Task: estimate the HSE06 result for ordered CuGa0.5Al0.5Se2(110) surface (I-4, #82) (top layer CuAlSe2, then CuGaSe2, from the bulk band edges).
Answer: surface ionization potential 5.86 eV

Q: What does r2SCAN give for the (010) surface of BOF (Pca21)?
A: The surface ionization potential is 10.88 eV.

Task: estimate the HSE06 result for chalcostibite CuSbS2(102) surface (top layer S, then 2 Cu, from the bulk band edges).
Answer: surface ionization potential 5.45 eV
When CuSbS2 (Pnma) is measured, the surface ionisation energy is 4.98 eV (thermally treated, after in vacuo surface cleaning, residual Na and oxide, XPS).

Task: estimate the rVV10 result for a two-dimensional (2D) nanosheet of Mo3S2Se4 (Cm, #8) (1 layer) (remark: doubtful).
Answer: surface ionization potential 5.42 eV

Q: What does r2SCAN+rVV10 give for CrI2Cl(001) surface (C2/m, #12)?
A: The surface ionization potential is 6.16 eV.

Q: What does r2SCAN give for Ga3PAs2(010) surface (Cc, #9) (17.8 Å film)?
A: The surface ionization potential is 5.24 eV.

Task: estimate the HSE06 result for the (0001) surface of InIrSe3 (R-3) (ending in 3 Se over Ir, from the bulk band edges).
Answer: surface ionization potential 6.35 eV

Task: estimate the r2SCAN result for LaCuTeS(011) surface (P21/c, #14) (top layer Te, then La, from the bulk band edges).
Answer: surface ionization potential 3.96 eV

Q: What does r2SCAN give for CuHg2GaS4(110) surface (I-4, #82) (top layer a half layer of CuHg, then S, from the bulk band edges)?
A: The surface ionization potential is 5.99 eV.

Task: estimate the HSE06 result for the (130) surface of BaZnO2 (Cmcm) (ending in Zn over Ba, from the bulk band edges).
Answer: surface ionization potential 4.39 eV

Task: estimate the r2SCAN+rVV10 result for Tl(OH)F2·H2O(010) surface (Cm, #8).
Answer: surface ionization potential 7.62 eV

Task: estimate the HSE06 result for Zn6Se5Te(10-10) surface (P31m, #157) (6.0 Å film).
Answer: surface ionization potential 6.34 eV

Q: What does r2SCAN give for Ca2Be3N3F(100) surface (Cmce, #64)?
A: The surface ionization potential is 5.48 eV.

Task: estimate the HSE06 result for CaAgSb(10-10) surface (P63mc, #186) (top layer a half layer of Ca, then AgSb, from the bulk band edges).
Answer: surface ionization potential 2.06 eV

Q: What does HSE06 give for the (001) surface of pekovite (SrSi2B2O8) (top layer 2 Si, then 3 O, from the bulk band edges)?
A: The surface ionization potential is 8.74 eV.

Task: estimate the r2SCAN result for the (11-1) surface of Cu2Ga2TeS3 (C2) (ending in CuGaTeS over Cu, from the bulk band edges).
Answer: surface ionization potential 5.01 eV